DFT results

Crystal  Space group  Functional  Result
triclinic AgHf2O3(BO3)  P-1  HSE06  computed min. direct gap 3.91 eV; crystal density 8.25 g cm⁻³
orthorhombic Cs2Te3  Cmc21  HSEsol  computed min. direct gap 1.29 eV; computed band gap with SOC 1.12 eV; crystal density 4.91 g cm⁻³; energy above the convex hull of competing phases -28 meV/atom